First-principles data

r²SCAN gives LiSc₂NiC₄ [Immm, no. 71] a magnetic moment of 0.00 μB per formula unit.
r²SCAN predicts that Cu2HgGeTe2S2 [C2] has a magnetic moment of 0.00 μB per formula unit.
r2SCAN+rVV10 gives GaCrS₃ [P31c, no. 159] (remark: the magnetic order is undecided) a magnetic moment of 3.0 μB per formula unit.
r²SCAN gives FeWN₂ [P6̄m2, no. 187] a magnetic moment of 4.0 μB per formula unit.
TASK gives Sr2CrTaO6 [I4/m] (remark: not the ground state) a magnetic moment of 3.00 μB per formula unit.
r2SCAN+rVV10 predicts that YRu₂SiC [Cmcm, no. 63] has a magnetic moment of 0.00 μB per formula unit.
r2SCAN+U predicts that Fe₂IrO₆ [Pnn2, no. 34] has a magnetic moment of 0.00 μB per formula unit.
r²SCAN predicts that Ba3SrRe2O9 [P-3m1] has a magnetic moment of 0.00 μB per formula unit.